DFT results

Ba2SnTe4 in P21/c
functional: r2SCAN+rVV10
effective mass of electrons: 0.76 m0

monoclinic ordered RbAl₀.₅Ga₀.₅Si₀.₅Ge₀.₅ in Cm, No. 8
functional: r2SCAN-L
remark: doubtful
effective mass of electrons: 0.28 m0

orthorhombic BaSnS₂ in Pmc2₁, No. 26
functional: r2SCAN+rVV10
effective mass of electrons: 0.34 m0

monoclinic InSbS₃ in C2/m, No. 12
functional: r2SCAN+rVV10
effective mass of electrons: 0.52 m0

triclinic C₁₂H₉BrN₂ in P1̄, No. 2
functional: r2SCAN+rVV10
effective mass of electrons: 5.10 m0

Ba2SiS4 in P21/m
functional: r2SCAN+SOC
effective mass of electrons: 0.94 m0

trigonal KNiAu₃(CN)₆ in P312, No. 149
functional: DFT-r2SCAN
effective mass of electrons: 0.38 m0

rhombohedral Gd₂H₄S in R3̄m, No. 166
functional: DFT-r2SCAN
effective mass of electrons: 1.20 m0

o-LiBH₄
functional: DFT-r2SCAN
effective mass of electrons: 1.50 m0

orthorhombic Sr₃MnBr₈ in C222, No. 21
functional: r2SCAN+U+rVV10
effective mass of electrons: 0.77 m0

orthorhombic GdTi₂O₅ in Pbam, No. 55
functional: r2SCAN+U
effective mass of electrons: 3.00 m0

rhombohedral SrNb₂V₂O₁₁ in R3̄m, No. 166
functional: DFT-r2SCAN
effective mass of electrons: 1.20 m0

defect chalcopyrite ZnGa₂S₄ in I4̄, No. 82
functional: DFT-r2SCAN
effective mass of electrons: 0.26 m0

triclinic C₁₆H₂₀CoMo₆N₆O₂₂ in P1̄, No. 2
functional: r2SCAN+rVV10
effective mass of electrons: 6.20 m0

monoclinic LiAgGaF₅ in C2/c, No. 15
functional: DFT-r2SCAN
effective mass of electrons: 0.58 m0

monoclinic Tl₂CoBr₄ in P2₁/m, No. 11
functional: r2SCAN+U+rVV10
effective mass of electrons: 7.60 m0

trigonal MnZrBr₆ in P3̄1c, No. 163
functional: r2SCAN+U+rVV10
effective mass of electrons: 4.60 m0

trigonal NaBaCuF₆ in P312, No. 149
functional: DFT-r2SCAN
effective mass of electrons: 35.00 m0

tetragonal LiNa₂CuO₂ in I4/mmm, No. 139
functional: TASK
effective mass of electrons: 2.74 m0

rhombohedral Al₄C₃ in R3̄m, No. 166
functional: DFT-HSE06
effective mass of electrons: 0.34 m0

hexagonal CsEuO₂ in P6₃/mmc, No. 194
functional: DFT-r2SCAN
effective mass of electrons: 4.40 m0

monoclinic Li₂CaZrS₄ in P2/m, No. 10
functional: DFT-r2SCAN
effective mass of electrons: 0.60 m0

monoclinic ordered In₀.₂₅Ga₀.₂₅Al₀.₅Sb₀.₇₅As₀.₂₅ in Cm, No. 8
functional: DFT-r2SCAN
effective mass of electrons: 0.15 m0

Ga2AlAsSeS2 in Cm
functional: DFT-r2SCAN
effective mass of electrons: 0.18 m0

orthorhombic K₆Pd₃Br₄Cl₈ in Amm2, No. 38
functional: r2SCAN+rVV10
effective mass of electrons: 0.90 m0

YbBr2 in Pbca
functional: r2SCAN+rVV10
effective mass of electrons: 0.29 m0

monoclinic K₂USnTe₄ in P2/m, No. 10
functional: r2SCAN+rVV10
effective mass of electrons: 7.60 m0

CuFeI2Cl2 in P1
functional: r2SCAN+U+rVV10
effective mass of electrons: 17.00 m0

rhombohedral Sb₃AsN₁₂ in R3m, No. 160
functional: r2SCAN+rVV10
remark: doubtful
effective mass of electrons: 0.52 m0

Rb4Ru2OCl10 in I4/mmm
functional: r2SCAN+rVV10
effective mass of electrons: 29.00 m0

Na3USn2Te6 in C2/m
functional: r2SCAN+rVV10
effective mass of electrons: 4.10 m0

cubic Tl₄PaU₃O₁₂ in Im3̄m, No. 229
functional: r2SCAN+U
effective mass of electrons: 2.80 m0